Simulation summary

Crystal  Space group  Case  expt.  Method  Remark  Result
Ag2Cr3NbS8  P2221  -  -  DFT (r2SCAN)  -  electron effective mass mn* (density of states) 1.0 m_0; 300 K effective density of conduction-band states NC 2.6e+19 cm^-3; energy difference from the first conduction band to the next with the same spin 0.00 eV; hole effective mass 0.63 m_0; hole DOS effective mass 0.87 m_0; NV (300 K) 2.1e+19 cm^-3
MnInF5  C2/c  -  -  r2SCAN+U  -  d(log moment)/d(log volume) 0.01; bulk modulus (K) 65.2 GPa
Y3Au2In4  C2/m  -  -  DFT (r2SCAN)  -  lightness in the CIE L*a*b* color space 77; a* 1; CIE b* 2; chroma C* 2
Y2BiPuO8  Cmmm  -  -  DFT (r2SCAN)  -  computed band-gap energy 0.56 eV
FeV2S4  C2/m  -  -  DFT (r2SCAN)  -  spin polarization at EF -100 %
SrCa4Te5  I4/mmm  -  -  r2SCAN+rVV10  -  energy above the convex hull 11 meV per atom; cohesive energy per atom 4.27 eV per atom; calculated density 4.45 g/cm3; SOC-corrected formation energy -1.929 eV per atom
Cu5Sn4Sb2  P-3m1  -  -  r2SCAN+rVV10  -  magnetization M 0.00 μB per atom
T′-Pr2CuO4  -  -  -  hybrid DFT (HSE06)  4f levels left out  computed band-gap energy 2.27 eV
a-Fe-Si-Zr (12 at.% Si and 12 at.% Zr, balance Fe)  -  -  -  DFT (r2SCAN)  a learned potential made the glass  mass density (ρ) 7.144 g/cm3; average coordination number 12.475; mean bond distance 2.657 Å; formation energy E_f -0.058 eV per atom
CoPt2Pd  P4/mmm  -  -  EAM (force field)  -  min. optical phonon freq. at Γ (imag. as negative) 78.00 cm^-1
Ti5MoZn2  I4/mmm  -  -  DFT (r2SCAN)  -  magnetization M 0.39 μB per atom
dimorphite (As4S3)  -  -  bulk modulus 17 GPa (β, 298 K, isothermal)  MS2  -  bulk elastic modulus 5 GPa
MnFe4Ru  F-43m  -  -  r2SCAN + SOC  -  orbital contribution to the Mn magnetic moment with spins oriented along the a axis 0.011 μ_B; orbital contribution to the Fe magnetic moment with spins oriented along the a axis 0.042 μ_B; orbital contribution to the Ru magnetic moment with spins oriented along the a axis 0.013 μ_B
ScNpZrO6  P42nm  -  -  DFT (r2SCAN)  -  NV (300 K) 1.9e+21 cm^-3; separation of the two highest valence bands in the VBM spin channel 0.00 eV; absolute VBM↑–VBM↓ separation 1.58 eV
AlOF  Pmmn  -  -  r2SCAN+rVV10  -  E_exf 21.4 meV/Å²; exfoliation energy 37 meV per atom; single-layer ionisation potential 8.23 eV; depth of the monolayer conduction band minimum below the vacuum level 1.40 eV; layer thickness between outermost atomic planes 3.98 Å
Hf2TiAuN  P4/mmm  -  -  DFT (r2SCAN)  -  electric field gradient Vzz at Ti -8.08 ×10²¹ V/m²; titanium electric field gradient (EFG) asymmetry parameter 0.01
TeSO4  Ima2  -  -  DFT (r2SCAN)  -  electric field gradient Vzz at Te -49.2 ×10²¹ V/m²; tellurium electric field gradient (EFG) asymmetry parameter 0.32; electric field gradient Vzz at S -21.9 ×10²¹ V/m²; sulfur electric field gradient (EFG) asymmetry parameter 0.04; size of the S NMR quadrupolar coupling CQ 36.8 MHz; frequency of the uppermost S NQR line 18.4 MHz
AgMnBrCl6  C2  -  -  hybrid DFT (HSE06)  -  computed band-gap energy 1.09 eV
Rb2SnO2  P212121  -  -  DFT (r2SCAN)  -  frequency of the strongest IR mode 492 cm^-1; integrated molar absorption coefficient of the strongest IR band 629 km/mol; total infrared intensity 2122 km/mol; highest infrared-active longitudinal optical mode frequency 624 cm^-1
ZnIn2SnSb4  I-42m  -  -  r2SCAN+rVV10  -  average volume per atom 32.9 Å^3/atom
Hf4NbN5  I4/m  -  -  DFT (r2SCAN)  -  ε2^inter(0.5 eV) 22; ε2^inter(0.75 eV) 35; ε2^inter(1 eV) 26; ε2^inter(1.25 eV) 72; ε2^inter(1.5 eV) 35; ε2^inter(2 eV) 9.8
Ge2MoO6  C2/c  -  -  r2SCAN+U  -  m(Mo) 1.07 μ_B
Fe3Co2Pt  P-3m1  on the lattice of Fe3Co2Ni  -  DFT (r2SCAN)  -  average nearest-neighbor distance 2.384 Å; average nearest-neighbor distance at the 8-coordinate Pt site 2.497 Å
BaSr3Pt  Cmc21  -  -  r2SCAN+rVV10  -  shear modulus 8.8 GPa; E 22.2 GPa; Poisson ratio (ν) 0.26; calculated density 4.23 g/cm3; bulk modulus (K) 15.2 GPa; universal anisotropic index 0.50
junction between Al0.625Ga0.375As0.125Sb0.875 and In0.625Al0.375As0.6875Sb0.3125 on GaSb(001)  -  -  -  HSE06 + SOC  -  conduction-band offset (In0.625Al0.375As0.6875Sb0.3125 minus Al0.625Ga0.375As0.125Sb0.875) -0.764 eV; valence-band offset (Al0.625Ga0.375As0.125Sb0.875 minus In0.625Al0.375As0.6875Sb0.3125) 0.173 eV; computed Eg(Al0.625Ga0.375As0.125Sb0.875) 1.325 eV; computed Eg(In0.625Al0.375As0.6875Sb0.3125) 0.734 eV
K2SeO3  P-3m1  -  -  GW (G₀W₀@HSE06)  -  computed band-gap energy 7.50 eV
Nb3Si2  P4/mbm  -  -  DFT (r2SCAN)  -  √⟨u²⟩ per Cartesian component for Nb at 0 K 0.033 Å; √⟨u²⟩ per Cartesian component for Si at 0 K 0.043 Å
Ba2InNbO6  Fm-3m  Sn on the In site, optimal growth conditions for forming the defect  -  r2SCAN with HSE06 band edges  -  E_form (EF at midgap) -0.90 eV
TlCeCdTe3  Cmcm  -  -  r2SCAN+rVV10  -  electric field gradient Vzz at Tl -4.85 ×10²¹ V/m²; thallium electric field gradient (EFG) asymmetry parameter 0.18; electric field gradient Vzz at Cd -4.72 ×10²¹ V/m²; cadmium electric field gradient (EFG) asymmetry parameter 0.33
Ca2MgAu3Zn4  P-4m2  -  -  DFT (r2SCAN)  -  electric field gradient Vzz at Ca 2.12 ×10²¹ V/m²; calcium electric field gradient (EFG) asymmetry parameter 0.34; size of the Ca NMR quadrupolar coupling CQ 2.09 MHz; frequency of the uppermost Ca NQR line 0.443 MHz
Sr6Y2Al4O15  C2  -  -  DFT (r2SCAN)  -  elastic stiffness constant C44 55.7 GPa; elastic stiffness constant C55 67.6 GPa; elastic stiffness constant C66 54.5 GPa; elastic stiffness constant C15 -5.6 GPa; elastic stiffness constant C25 3.9 GPa; elastic stiffness constant C35 -2.5 GPa
LaCuO3  Ama2  -  -  DFT (r2SCAN)  -  refractive index for light polarized along the a axis 2.809; index of refraction for b-polarized light 2.424; refractive index for light polarized along the c axis 2.173